We ran DFT (r2SCAN) on TaZr5N6 (#12) and found that its unit cell volume is 282.5 Å³, its number of formula units Z is 2 and its volume per atom is 11.77 Å³.

We ran DFT (r2SCAN) on AlZnPdRh (#99) and found that its volume of the unit cell is 54.37 Å³ and its number of atoms in the cell is 4.

When SnSi13 (R3) is calculated with PET-OMAD-S (machine-learned potential), the volume of the unit cell (hexagonal axes) is 875.4 Å³ and the number of atoms in the cell is 42.

When ZrNbTa2Si4 (Pmmm) is calculated with DFT-PBEsol, the conventional cell volume (Z = 1) is 127.3 Å³ and the volume per atom is 15.92 Å³.

We ran DFT (r2SCAN) on Na3Pd3Hg2 (I-42d) and found that its unit cell volume is 586.6 Å³, its number of atoms in the cell is 32 and its volume per atom is 18.33 Å³.

When NbRbCs2Se4 (#62) is calculated with HSEsol, the cell volume V is 1207 Å³, the number of formula units Z is 4 and the volume per atom is 37.72 Å³.

We ran PBE+D3(BJ) on Ga4Te2SeS (#8) and found that its volume of the unit cell is 422.7 Å³ and its number of formula units Z is 2.

We ran DFT (r2SCAN) on In2Ge (#225) and found that its cell volume is 318.5 Å³ and its number of formula units Z is 4.

We ran DFT-PBEsol on RuLaAsO (#129) and found that its unit cell volume is 141.0 Å³ and its number of formula units Z is 2.

We ran MACE-MPA-0 (machine-learned potential) on Mn2NbZr (#123) and found that its unit cell volume is 61.42 Å³ and its number of formula units Z is 1.

We ran DFT (r2SCAN) on Ta3Co3Cu4 (P3m1) and found that its unit cell volume is 137.7 Å³, its number of atoms in the cell is 10 and its volume per atom is 13.77 Å³.

We ran DFT (LDA) on Sn8S3Se3Te2 (Pm) and found that its volume of the conventional unit cell (16 atoms) is 418.9 Å³ and its volume per atom is 26.18 Å³.

When α-ZrNCl (#59) is calculated with r²SCAN+D4, the unit cell volume is 119.9 Å³ and the number of formula units Z is 2.

We ran r²SCAN+rVV10 on Hg2Li3CsS4 (#67) and found that its unit cell volume is 912.4 Å³ and its number of formula units Z is 4.

When Rb4SbAsSn2H2 (#6) is calculated with DFT (r2SCAN), the volume of the unit cell is 335.9 Å³ and the number of formula units Z is 1.

When TiNiLa2O6 (#148) is calculated with DFT (r2SCAN) (remark: not the ground state), the volume of the unit cell (hexagonal axes, Z = 3) is 360.9 Å³ and the volume per atom is 12.03 Å³.

When BaCaTiRuO6 (Pmmm) is calculated with DFT (LDA), the cell volume (10 atoms) is 115.5 Å³.

When SnMn3 (#194) is calculated with vdW-DF3-opt2, the cell volume V (Z = 2) is 110.8 Å³.

We ran DFT-PBEsol on TbCo2Si2 (I4/mmm) and found that its cell volume V (Z = 2) is 141.1 Å³.

We ran DFT-PBEsol on TaSrB4 (#191) and found that its unit cell volume (6 atoms) is 65.49 Å³ and its volume per atom is 10.92 Å³.

When MoRu2 (Cmcm) is calculated with DFT (r2SCAN), the volume of the unit cell (Z = 4) is 170.3 Å³.

We ran r²SCAN+rVV10 on NbSnS2 (#194) and found that its cell volume V is 166.6 Å³ and its number of formula units Z is 2.

When CuLaSO (#160) is calculated with DFT (r2SCAN), the conventional cell volume (hexagonal axes) is 271.6 Å³ and the number of atoms in the cell is 12.

When InIrRhHf (#119) is calculated with DFT (r2SCAN), the unit-cell volume (8 atoms) is 134.0 Å³ and the volume per atom is 16.75 Å³.

We ran DFT-PBE on NiIrGe4 (#140) and found that its unit cell volume is 377.8 Å³ and its number of formula units Z is 4.

We ran DFT (r2SCAN) on Nb15BaN20 (#8) and found that its volume of the unit cell (Z = 2) is 869.8 Å³ and its volume per atom is 12.08 Å³.

We ran r²SCAN+rVV10 on Pt2Li3BC (#187) and found that its cell volume V (7 atoms) is 76.16 Å³.

When CuO (Fm-3m) is calculated with HSE06+D3(BJ), the unit cell volume (8 atoms) is 71.40 Å³.

We ran DFT-PBEsol on NiCo2Si6 (#164) and found that its unit cell volume (Z = 1) is 114.2 Å³.

When Li2ScAlO4 (P-3m1) is calculated with DFT-PBE, the cell volume V (Z = 1) is 90.97 Å³.

We ran MACE-MPA-0 (machine-learned potential) on CoF3 (#167) and found that its volume of the conventional unit cell (hexagonal axes) is 321.1 Å³, its number of formula units Z is 6 and its volume per atom is 13.38 Å³.

We ran DFT (r2SCAN) on NiSr (#194) and found that its unit cell volume is 99.65 Å³ and its number of atoms in the cell is 4.